DFT results

r2SCAN+rVV10 run on cadmium metaniobate (C2/m, No. 12) finished: net magnetization = 0.00 μ_B/atom
r2SCAN+rVV10 run on Ag3LiBr4 (Pm-3m, No. 221) finished: net magnetization = 0.00 μ_B/atom
r2SCAN meta-GGA run on GaIr4Ni2W (P4/mmm, No. 123) finished: net magnetization = 0.00 μ_B/atom
r2SCAN+rVV10 run on CrSbTe (Pmn21) finished: net magnetization = 1.00 μ_B/atom
r2SCAN meta-GGA run on NbGa3Ra3Si2O14 (P1, No. 1) finished: net magnetization = 0.00 μ_B/atom
r2SCAN meta-GGA run on TiAuB (Cmcm) finished: net magnetization = 0.00 μ_B/atom
vdW-DF-cx run on RhTeI (P-3m1, No. 164) finished: net magnetization = 0.00 μ_B/atom
r2SCAN meta-GGA run on Zn3HgRh2U3 (P-62m, No. 189) finished: net magnetization = 0.00 μ_B/atom